First-principles data

[r2SCAN] Cu6Zn8Ga (R-3): density of states at the Fermi energy = 0.32 per eV per atom
[r2SCAN] Ti3PdC (Cmcm): density of states at the Fermi energy = 0.58 per eV per atom
[r2SCAN] PtGa5 (P2_1/m): density of states at the Fermi energy = 0.26 per eV per atom
[r2SCAN] AgCuSnSe4 (Imma): density of states at the Fermi energy = 0.46 per eV per atom
[r2SCAN] BaAu2 (I4_1/amd): density of states at the Fermi energy = 0.38 per eV per atom
[r2SCAN] Pt3O4 (Pm-3n): density of states at the Fermi energy = 0.61 per eV per atom
[r2SCAN] ScCo4Sb2 (P4_2/mnm): density of states at the Fermi energy = 0.50 per eV per atom
[r2SCAN] La3Pd4 (R-3): density of states at the Fermi energy = 0.60 per eV per atom
[r2SCAN] Dy5Tl3 (I4/mcm): density of states at the Fermi energy = 0.54 per eV per atom
[r2SCAN] Zr6AlSn2 (P-62m): density of states at the Fermi energy = 0.71 per eV per atom
[r2SCAN] Cr2Se3 (P-1): density of states at the Fermi energy = 0.15 per eV per atom
[r2SCAN] LuCuSi (P6_3/mmc): density of states at the Fermi energy = 0.34 per eV per atom